Computed values

1. Hf2HgI2Br2 (C2/m): HISS cell volume 477.2 Å³, number of formula units Z 2, volume per atom 34.09 Å³
2. AlGa₂LuSe₆ (R3): optB88-vdW unit cell volume (hexagonal axes) 720.6 Å³, number of atoms in the cell 30, volume per atom 24.02 Å³
3. C₂N₃Nb₄V (P6̄m2): DFT (PBEsol) unit-cell volume 104.7 Å³, number of formula units Z 1
4. Al₃FeTaZr (R3m): DFT-LDA unit cell volume (hexagonal axes) 269.7 Å³, number of formula units Z 3, volume per atom 14.98 Å³
5. CHf₂N₃Ti₂ (Imm2): DFT (PBEsol) cell volume 170.1 Å³, number of atoms in the cell 16
6. O₆Sr₂TiZr (P4/m): DFT (PBEsol) cell volume V 128.3 Å³, number of atoms in the cell 10
7. FeLi₂MnO₄ (P2): DFT (PBE) unit cell volume (Z = 1) 73.23 Å³
8. CHf₂O (R3̄m): MACE-MPA-0 (machine-learned potential) volume of the conventional unit cell (hexagonal axes, Z = 3) 146.3 Å³
9. MnPd₉ (P4/m): r2SCAN meta-GGA volume of the conventional unit cell 149.4 Å³, number of atoms in the cell 10
10. CdMg₄O₆Zn (P3̄m1): DFT-LDA unit cell volume (Z = 1) 115.6 Å³
11. CSi₃Sn₂ (Imm2): r2SCAN meta-GGA unit-cell volume (Z = 2) 247.9 Å³
12. InOSr₃ (Pm3̄m): HSEsol volume of the unit cell 137.4 Å³, number of formula units Z 1
13. B₃Hf₂ (Cmcm): r2SCAN+rVV10 unit cell volume 220.4 Å³, number of atoms in the cell 20
14. CaCu₄Sc (F4̄3m): r2SCAN meta-GGA cell volume V 379.7 Å³, number of atoms in the cell 24
15. CHf₂N₃Nb₂ (P4mm): HSEsol volume of the conventional unit cell (8 atoms) 88.32 Å³, volume per atom 11.04 Å³
16. AgGa₃Sn₄Sr₂ (P4̄m2): r2SCAN meta-GGA cell volume V 260.7 Å³, number of atoms in the cell 10
17. rock-salt InSe: r2SCAN+rVV10 unit cell volume 198.1 Å³, number of formula units Z 4
18. Ir₂OTi₃V (Fd3̄m): DFT (PBEsol) unit cell volume 1491 Å³, number of atoms in the cell 112, volume per atom 13.31 Å³
19. TaNbRu6 (Fm-3m): revTPSS cell volume V 459.2 Å³, number of formula units Z 4
20. Bi₂Se₃ (P3̄m1): r2SCAN+D3(BJ) unit cell volume (Z = 1) 147.7 Å³, volume per atom 29.53 Å³
21. O₅WZr (Pmm2): DFT (PBE) conventional cell volume (Z = 2) 196.3 Å³, volume per atom 14.02 Å³
22. NNbTa (P1): PET-MAD-S 1.6 (machine-learned potential) conventional cell volume (9 atoms) 120.7 Å³, volume per atom 13.42 Å³
23. MoSe₈W₃ (P6̄m2): PBE+D3(BJ) cell volume V 238.0 Å³, number of formula units Z 1
24. AsGa₃P₂ (Imm2): PET-OMat-S (machine-learned potential) cell volume 261.4 Å³, number of formula units Z 2, volume per atom 21.78 Å³
25. AsPS₂Si₂Ti (Pnma): r2SCAN meta-GGA cell volume V (28 atoms) 612.4 Å³
26. Sr3Cu4 (Cmcm): r2SCAN meta-GGA unit cell volume (Z = 4) 677.9 Å³, volume per atom 24.21 Å³
27. nickeline (AsNi): r2SCAN+rVV10 volume of the conventional unit cell (4 atoms) 55.80 Å³
28. Al₆CaCu₄ (P6̄m2): r2SCAN meta-GGA cell volume V 170.7 Å³, number of formula units Z 1
29. CeCd11 (Pm-3m): r2SCAN meta-GGA cell volume (36 atoms) 818.3 Å³
30. AlLa₂Zn₅ (Amm2): r2SCAN meta-GGA unit-cell volume 326.2 Å³, number of atoms in the cell 16
31. Ga2In2AsSb3 (Pm): DFT (PBEsol) volume of the conventional unit cell 239.3 Å³, number of formula units Z 1, volume per atom 29.92 Å³
32. NaBa₂CmTe₄ (I4/mmm): r2SCAN meta-GGA cell volume (16 atoms) 629.4 Å³, volume per atom 39.34 Å³